[PET-MAD-S 1.6 (machine-learned potential)] Al4GaNPAs3 (space group Cm): wavenumber of the lowest-lying optical phonon at the Brillouin zone centre (negative if imaginary) = 51.61 cm-1
[PBEsol] RbCrF6 (space group R-3): wavenumber of the lowest-lying optical phonon at the Brillouin zone centre (negative if imaginary) = 30.09 cm-1
[r2SCAN] Sr₂Mg₂Au₂Si₃Ge (space group C2): wavenumber of the lowest-lying optical phonon at the Brillouin zone centre (negative if imaginary) = 58.29 cm-1
[GFN1-xTB (tight binding)] 1T-platinum disulfide (space group P3̄m1), under biaxial strain of -1.5% in the (101̄0) plane: wavenumber of the lowest-lying optical phonon at the Brillouin zone centre (negative if imaginary) = -305.6 cm-1
[r2SCAN] Sr₂PtAu (space group Amm2): wavenumber of the lowest-lying optical phonon at the Brillouin zone centre (negative if imaginary) = 63.24 cm-1
[r2SCAN] GaAl₃PAs₃ (space group Cm), under biaxial strain of -1.5% in the (010) plane, other dimensions fixed: wavenumber of the lowest-lying optical phonon at the Brillouin zone centre (negative if imaginary) = 72.21 cm-1, average high-frequency dielectric constant = 8.515, isotropically averaged refractive index n(λ → ∞) = 2.918
[SOGGA] TiNbP₂ (space group P3̄m1), constrained to the TiWP₂ lattice: wavenumber of the lowest-lying optical phonon at the Brillouin zone centre (negative if imaginary) = 230.8 cm-1
[PBEsol] Be3CdZn2Te6 (space group P3m1): wavenumber of the lowest-lying optical phonon at the Brillouin zone centre (negative if imaginary) = 24.46 cm-1, average high-frequency dielectric constant = 8.130, mean phonon thermal conductivity κph at a temperature of 300 K = 6.431 W/m-K, κL perpendicular to c at 300 K = 8.172 W/m-K, average lattice thermal conductivity of the isotopically pure crystal at 300 K = 6.821 W/m-K, isotropically averaged refractive index n(λ → ∞) = 2.851
[r2SCAN] BaPt₂In₂ (space group I4/mmm), at 3 gigapascals: wavenumber of the lowest-lying optical phonon at the Brillouin zone centre (negative if imaginary) = 75.41 cm-1
[PET-OMat-S (machine-learned potential)] NiGeO2 (space group P1): wavenumber of the lowest-lying optical phonon at the Brillouin zone centre (negative if imaginary) = 123.1 cm-1
[r2SCAN+D3(BJ)] 1T-titanium disulfide, uniaxially strained by +2% along [112̄0]: wavenumber of the lowest-lying optical phonon at the Brillouin zone centre (negative if imaginary) = 128.8 cm-1
[r2SCAN] InAlGa₂S₆ (space group Cm): wavenumber of the lowest-lying optical phonon at the Brillouin zone centre (negative if imaginary) = 26.24 cm-1
[PBEsol] BaFe2PAs (space group I4mm), +1.5% uniaxial strain along [100], other dimensions held: wavenumber of the lowest-lying optical phonon at the Brillouin zone centre (negative if imaginary) = 97.45 cm-1
[HISS] LaTi₂Ir₃ (space group P4/mmm): wavenumber of the lowest-lying optical phonon at the Brillouin zone centre (negative if imaginary) = 79.16 cm-1
[PET-MAD-S 1.6 (machine-learned potential)] In3AlPSb3 (space group Amm2): wavenumber of the lowest-lying optical phonon at the Brillouin zone centre (negative if imaginary) = 33.85 cm-1
[HSE06] LiAgGa₂S₄ (space group I4̄2m), under biaxial strain of -1.2% in the (001) plane: wavenumber of the lowest-lying optical phonon at the Brillouin zone centre (negative if imaginary) = 62.37 cm-1
[PBEsol] MgZn₂S₂Se (space group I4̄m2), shear strain of +2.25% between the [110] and [001] directions: wavenumber of the lowest-lying optical phonon at the Brillouin zone centre (negative if imaginary) = 69.80 cm-1, mean phonon thermal conductivity κph at a temperature of 300 K = 11.98 W/m-K, κL perpendicular to c at 300 K = 13.34 W/m-K, average lattice thermal conductivity of the isotopically pure crystal at 300 K = 12.36 W/m-K
[PBEsol] Cs2CaH2F2 (space group I4/mmm), at 4 GPa: wavenumber of the lowest-lying optical phonon at the Brillouin zone centre (negative if imaginary) = 57.25 cm-1, average high-frequency dielectric constant = 3.098, isotropically averaged refractive index n(λ → ∞) = 1.760, optical anisotropy Δn (ne − no) = -0.019
[PBEsol] calcium orthostannate (space group Pbam), at 6 gigapascals: wavenumber of the lowest-lying optical phonon at the Brillouin zone centre (negative if imaginary) = 107.7 cm-1, average high-frequency dielectric constant = 4.003, isotropically averaged refractive index n(λ → ∞) = 2.001
[MACE-MPA-0 (machine-learned potential)] LaPdGe₂Si (space group I4mm), under biaxial strain of +2% in the (100) plane: wavenumber of the lowest-lying optical phonon at the Brillouin zone centre (negative if imaginary) = 82.74 cm-1
[r2SCAN] Hf3ZrO8 (space group P-4m2), -2.25% biaxial strain in the (100) plane: wavenumber of the lowest-lying optical phonon at the Brillouin zone centre (negative if imaginary) = -63.97 cm-1
[rev-vdW-DF2] SrHg₂Sn₂ (space group I4/mmm): wavenumber of the lowest-lying optical phonon at the Brillouin zone centre (negative if imaginary) = -26.31 cm-1
[PET-MAD-S 1.6 (machine-learned potential)] cubic PbTiO3 (space group Pm-3m): wavenumber of the lowest-lying optical phonon at the Brillouin zone centre (negative if imaginary) = -168.3 cm-1
[r2SCAN] ZrPo (space group P6₃/mmc), uniaxially strained by +0.5% along [11̄00]: wavenumber of the lowest-lying optical phonon at the Brillouin zone centre (negative if imaginary) = 92.22 cm-1